r2SCAN meta-GGA gives scandium monosilicate [I41/amd] (at 600 kelvin) a wavenumber below which vibrational modes carry 50% of the heat current of 110 cm^-1 and a wavenumber below which vibrational modes carry 90% of the heat current of 328 cm^-1. r2SCAN+U gives alpha-NaFeO2 [R-3m] (at 300 K) a wavenumber below which vibrational modes carry 50% of the heat current of 121 cm^-1 and a wavenumber below which vibrational modes carry 90% of the heat current of 253 cm^-1. r2SCAN meta-GGA gives Bi12GeO20 [I23] (at 300 kelvin) a wavenumber below which vibrational modes carry 50% of the heat current of 30 cm^-1 and a wavenumber below which vibrational modes carry 90% of the heat current of 227 cm^-1. r2SCAN meta-GGA predicts that keutschite (AgAsCu2S4) (at 300 kelvin) has a wavenumber below which vibrational modes carry 50% of the heat current of 31 cm^-1 and a wavenumber below which vibrational modes carry 90% of the heat current of 89 cm^-1. r2SCAN+U gives Cl2LaO2U [P4mm] (at 600 kelvin) a wavenumber below which vibrational modes carry 50% of the heat current of 67 cm^-1 and a wavenumber below which vibrational modes carry 90% of the heat current of 363 cm^-1. r2SCAN+rVV10 predicts that BiMgO2F [P4mm] (at 600 K) has a wavenumber below which vibrational modes carry 50% of the heat current of 45 cm^-1 and a wavenumber below which vibrational modes carry 90% of the heat current of 367 cm^-1. r2SCAN+rVV10 gives CsHgLiS2 [Cmme] (at 300 kelvin) a wavenumber below which vibrational modes carry 50% of the heat current of 35 cm^-1 and a wavenumber below which vibrational modes carry 90% of the heat current of 117 cm^-1. r2SCAN meta-GGA predicts that zinc pyrosulfate [P-1] (at 300 kelvin) has a wavenumber below which vibrational modes carry 50% of the heat current of 50 cm^-1. r2SCAN meta-GGA predicts that beta-hafnium oxyphosphate (at 300 kelvin) has a wavenumber below which vibrational modes carry 50% of the heat current of 61 cm^-1 and a wavenumber below which vibrational modes carry 90% of the heat current of 175 cm^-1. r2SCAN meta-GGA gives AlCrSe3 [Pnma] (at 300 K) a wavenumber below which vibrational modes carry 50% of the heat current of 45 cm^-1 and a wavenumber below which vibrational modes carry 90% of the heat current of 95 cm^-1. r2SCAN meta-GGA gives potassium metaplumbate [Pnma] (at 300 kelvin) a wavenumber below which vibrational modes carry 50% of the heat current of 46 cm^-1 and a wavenumber below which vibrational modes carry 90% of the heat current of 346 cm^-1. r2SCAN meta-GGA predicts that Ca3Na2O10Si3 [C2/c] (at 600 kelvin) has a wavenumber below which vibrational modes carry 50% of the heat current of 68 cm^-1 and a wavenumber below which vibrational modes carry 90% of the heat current of 224 cm^-1. r2SCAN meta-GGA gives AgO8W2Y [P2/c] (at 300 kelvin) a wavenumber below which vibrational modes carry 50% of the heat current of 85 cm^-1 and a wavenumber below which vibrational modes carry 90% of the heat current of 674 cm^-1. r2SCAN+U predicts that MgCoCr4O8 [I-4m2] (at 300 K) has a wavenumber below which vibrational modes carry 50% of the heat current of 85 cm^-1 and a wavenumber below which vibrational modes carry 90% of the heat current of 168 cm^-1. r2SCAN+rVV10 gives CuAu-I ordered As2GaIn (at 300 kelvin) a wavenumber below which vibrational modes carry 50% of the heat current of 45 cm^-1 and a wavenumber below which vibrational modes carry 90% of the heat current of 102 cm^-1. r2SCAN meta-GGA predicts that Cr4GeS8 [F-43m] (at 300 kelvin) has a wavenumber below which vibrational modes carry 50% of the heat current of 58 cm^-1 and a wavenumber below which vibrational modes carry 90% of the heat current of 115 cm^-1. r2SCAN meta-GGA predicts that BeCu2Se4Sn [I-4] (at 600 kelvin) has a wavenumber below which vibrational modes carry 50% of the heat current of 34 cm^-1 and a wavenumber below which vibrational modes carry 90% of the heat current of 60 cm^-1. r2SCAN+rVV10 predicts that K2S6Sc2Sn [C2/m] (at 300 kelvin) has a wavenumber below which vibrational modes carry 50% of the heat current of 51 cm^-1 and a wavenumber below which vibrational modes carry 90% of the heat current of 181 cm^-1. r2SCAN+rVV10 predicts that lead monoselenide [Cm] (at 300 kelvin) has a wavenumber below which vibrational modes carry 50% of the heat current of 25 cm^-1 and a wavenumber below which vibrational modes carry 90% of the heat current of 55 cm^-1. r2SCAN meta-GGA predicts that CuScZrS4 [Imma] (at 300 K) has a wavenumber below which vibrational modes carry 50% of the heat current of 42 cm^-1 and a wavenumber below which vibrational modes carry 90% of the heat current of 100 cm^-1. r2SCAN meta-GGA gives CaCu2O4 [Pmna] (at 600 kelvin) a wavenumber below which vibrational modes carry 50% of the heat current of 79 cm^-1 and a wavenumber below which vibrational modes carry 90% of the heat current of 240 cm^-1. r2SCAN meta-GGA gives half-Heusler IrNbSn (at 600 kelvin) a wavenumber below which vibrational modes carry 50% of the heat current of 69 cm^-1 and a wavenumber below which vibrational modes carry 90% of the heat current of 167 cm^-1. r2SCAN meta-GGA gives Dy3NiAlS7 [P63] (at 600 K) a wavenumber below which vibrational modes carry 50% of the heat current of 36 cm^-1 and a wavenumber below which vibrational modes carry 90% of the heat current of 83 cm^-1. r2SCAN+rVV10 predicts that Ga2Se2SrTe2 [Cccm] (at 600 kelvin) has a wavenumber below which vibrational modes carry 50% of the heat current of 36 cm^-1 and a wavenumber below which vibrational modes carry 90% of the heat current of 104 cm^-1.